Q: What does GFN1-xTB (tight binding) give for Ga5AlP6 (space group P3m1)?
A: The volume of the conventional unit cell is 268.2 Å³ and the number of atoms in the cell is 12.

Q: What does r²SCAN give for Ti2YS (space group R3m)?
A: The volume of the conventional unit cell (hexagonal axes, Z = 3) is 245.2 Å³.